Calculations on KNa₂BN₂ [I4/mmm] with r²SCAN yield a hydrogenic donor binding energy of 129.8 meV, a hydrogenic donor radius of 7.0 angstrom and a static dielectric constant for point-charge screening of 8.6.